Hf2Mn3Fe [P63/mmc] by GGA-PBEsol => volume of the conventional unit cell 161.5 Å³, number of formula units Z 2, volume per atom 13.46 Å³
Mg2SiO4 [Cmc21, No. 36] by HSE06 hybrid DFT => unit-cell volume 241.8 Å³, number of formula units Z 4
V4N5 [I4/m, No. 87] by r2SCAN meta-GGA => unit cell volume (18 atoms) 162.6 Å³, volume per atom 9.036 Å³
AgSbO2 [Pma2, No. 28] by MACE-MPA-0+D3(BJ) (machine-learned potential) => unit cell volume 124.3 Å³, number of atoms in the cell 8, volume per atom 15.54 Å³
CuZn2Si [Pmm2, No. 25] by DFT-LDA => unit cell volume (4 atoms) 52.68 Å³
ScNiSi2 [Cmcm, No. 63] by r2SCAN meta-GGA => volume of the conventional unit cell 235.5 Å³, number of formula units Z 4
CaZn2Si2 [Imm2] by GGA-PBE => volume of the unit cell (10 atoms) 184.5 Å³
ErS [Fm-3m, No. 225] by GGA-PBEsol => volume of the conventional unit cell 156.2 Å³, number of formula units Z 4, volume per atom 19.52 Å³
TiO2 [C2/c, No. 15] by GGA-PBEsol => unit cell volume 784.3 Å³, number of atoms in the cell 48
CaSiBr6 [R-3] by r2SCAN meta-GGA => cell volume V (hexagonal axes) 692.3 Å³, number of atoms in the cell 24
rock-salt ScN by DFT-LDA => volume of the conventional unit cell (8 atoms) 86.75 Å³
Sr3In(BO3)3 [R-3, No. 148] by r2SCAN meta-GGA => cell volume V (hexagonal axes, Z = 6) 1183 Å³
Rb2NaLu3F12 [P21/m, No. 11] by r2SCAN meta-GGA => unit cell volume (Z = 2) 643.0 Å³
ZnIn4Sb4S [R3m, No. 160] by r2SCAN+rVV10 => cell volume V (hexagonal axes) 956.9 Å³, number of atoms in the cell 30
ZnSiO3 [Imm2, No. 44] by PET-OMAD-S (machine-learned potential) => volume of the conventional unit cell (Z = 4) 175.0 Å³, volume per atom 8.750 Å³
Ti2Co3NiSi4 [C222] by r2SCAN meta-GGA => unit cell volume 251.7 Å³, number of atoms in the cell 20, volume per atom 12.58 Å³